Simulation summary

Within r²SCAN, AgSrZn (#187) is found to have a daylight transmittance of a 10 nm film of 41 %, a hyperbolic bandwidth of 0.00 eV and an average interband ε₂ between 800 and 2500 nm of 20.

S3Sr2Y (#164) was studied in r²SCAN, where its daylight transmittance of a 10 nm film equals 94 %, its hyperbolic bandwidth equals 0.51 eV and its average interband ε₂ between 800 and 2500 nm equals 6.1.

La2PtO4 (I4/mmm) was studied in r²SCAN, where its daylight transmittance of a 10 nm film equals 85 %, its hyperbolic bandwidth equals 0.52 eV and its average interband ε₂ between 800 and 2500 nm equals 0.03.

Within r2SCAN+rVV10, AsLa8S4Se3 (#166) is found to have a daylight transmittance of a 10 nm film of 78 %, a hyperbolic bandwidth of 0.00 eV and an average interband ε₂ between 800 and 2500 nm of 17.

Within r²SCAN, Hf4LaN6 (#63) is found to have a daylight transmittance of a 10 nm film of 85 %, a hyperbolic bandwidth of 0.52 eV and an average interband ε₂ between 800 and 2500 nm of 9.3.

Within r²SCAN, MgSc2Zn2 (#127) is found to have a daylight transmittance of a 10 nm film of 31 %, a hyperbolic bandwidth of 0.00 eV and an average interband ε₂ between 800 and 2500 nm of 41.

S7Sc2Y3 (#12) was studied in r²SCAN, where its daylight transmittance of a 10 nm film equals 88 %, its hyperbolic bandwidth equals 0.68 eV and its average interband ε₂ between 800 and 2500 nm equals 3.9.

Within r2SCAN+rVV10, Br4GeI3 (#38) is found to have a daylight transmittance of a 10 nm film of 86 %, a hyperbolic bandwidth of 1.66 eV and an average interband ε₂ between 800 and 2500 nm of 0.03.

Within r²SCAN, Ag3F2Se (#71) is found to have a daylight transmittance of a 10 nm film of 70 %, a hyperbolic bandwidth of 1.66 eV and an average interband ε₂ between 800 and 2500 nm of 2.5.

SrAuGe (P63/mmc) was studied in r²SCAN, where its daylight transmittance of a 10 nm film equals 36 %, its hyperbolic bandwidth equals 0.24 eV and its average interband ε₂ between 800 and 2500 nm equals 9.6.

Within r²SCAN, Cu5Ge2 (R-3m) is found to have a daylight transmittance of a 10 nm film of 72 %, a hyperbolic bandwidth of 0.00 eV and an average interband ε₂ between 800 and 2500 nm of 22.

Within r2SCAN+rVV10, AgSe8Sn4 (#166) is found to have a daylight transmittance of a 10 nm film of 54 %, a hyperbolic bandwidth of 0.00 eV and an average interband ε₂ between 800 and 2500 nm of 3.3.

Within r²SCAN, Ag3Sr3Zn2 (#63) is found to have a daylight transmittance of a 10 nm film of 36 %, a hyperbolic bandwidth of 0.00 eV and an average interband ε₂ between 800 and 2500 nm of 40.

LiY4S5 (I4/m) was studied in r²SCAN, where its daylight transmittance of a 10 nm film equals 85 %, its hyperbolic bandwidth equals 0.00 eV and its average interband ε₂ between 800 and 2500 nm equals 12.

Ag2BaGa (#166) was studied in r²SCAN, where its daylight transmittance of a 10 nm film equals 51 %, its hyperbolic bandwidth equals 0.00 eV and its average interband ε₂ between 800 and 2500 nm equals 24.

SrHf3N4 (P63/mmc) was studied in r²SCAN, where its daylight transmittance of a 10 nm film equals 82 %, its hyperbolic bandwidth equals 0.15 eV and its average interband ε₂ between 800 and 2500 nm equals 14.